formula  symmetry  theory  result
V3Ni4Si4  Immm  r²SCAN with spin–orbit coupling  magnetocrystalline anisotropy constant 0.082 MJ/m³; magneto-crystalline anisotropy energy E<sub>MCA</sub> 0.023 meV per magnetic atom
CaMn<sub>2</sub>Bi<sub>2</sub>  P-3m1, #164  r²SCAN with spin–orbit coupling  magnetocrystalline anisotropy constant -2.91 MJ/m³; magneto-crystalline anisotropy energy E<sub>MCA</sub> -1.3 meV per magnetic atom
RbTlRhF6  P312  r²SCAN with spin–orbit coupling  magnetocrystalline anisotropy constant -0.66 MJ/m³; magneto-crystalline anisotropy energy E<sub>MCA</sub> -0.74 meV per magnetic atom
LaMnCoP<sub>2</sub>  I-4m2, #119  r²SCAN with spin–orbit coupling  magnetocrystalline anisotropy constant 0.67 MJ/m³
ScZrFeIr  F-43m, #216  r²SCAN with spin–orbit coupling  magnetocrystalline anisotropy constant -10.7 MJ/m³
Tl<sub>3</sub>Mn<sub>2</sub>Cl<sub>7</sub>  I4/mmm, #139  r²SCAN with spin–orbit coupling  magnetocrystalline anisotropy constant 0.028 MJ/m³; magneto-crystalline anisotropy energy E<sub>MCA</sub> 0.028 meV per magnetic atom
V<sub>3</sub>Te<sub>4</sub>  C2/m, #12  r²SCAN with spin–orbit coupling  magnetocrystalline anisotropy constant 0.90 MJ/m³; magneto-crystalline anisotropy energy E<sub>MCA</sub> 0.32 meV per magnetic atom; anisotropy field 4.8 T; magnetic hardness parameter κ 2.24; theoretical maximum energy product 45 kJ/m³; spin contribution to the magnetization 0.48 T
Fe<sub>2</sub>CoPt<sub>4</sub>Cu  P4mm, #99  r²SCAN with spin–orbit coupling  magnetocrystalline anisotropy constant 6.50 MJ/m³; magneto-crystalline anisotropy energy E<sub>MCA</sub> 1.5 meV per magnetic atom; anisotropy field 16 T; magnetic hardness parameter κ 2.73; theoretical maximum energy product 219 kJ/m³; spin contribution to the magnetization 1.05 T
V<sub>5</sub>CAs<sub>3</sub>  P6<sub>3</sub>/mcm, #193  r²SCAN with spin–orbit coupling  magnetocrystalline anisotropy constant -0.058 MJ/m³; magneto-crystalline anisotropy energy E<sub>MCA</sub> -0.021 meV per magnetic atom
LaCo2PN  Cmcm  r²SCAN with spin–orbit coupling  magnetocrystalline anisotropy constant 0.29 MJ/m³; magneto-crystalline anisotropy energy E<sub>MCA</sub> 0.062 meV per magnetic atom
MnRhZn<sub>2</sub>  Fm-3m, #225  r²SCAN with spin–orbit coupling  magnetocrystalline anisotropy constant -1.36 MJ/m³; magneto-crystalline anisotropy energy E<sub>MCA</sub> -0.46 meV per magnetic atom
Mn2Pt9Ga  P4/mmm  r²SCAN with spin–orbit coupling  magnetocrystalline anisotropy constant 0.72 MJ/m³; magneto-crystalline anisotropy energy E<sub>MCA</sub> 0.41 meV per magnetic atom; anisotropy field 3.1 T; magnetic hardness parameter κ 1.60; theoretical maximum energy product 71 kJ/m³; spin contribution to the magnetization 0.60 T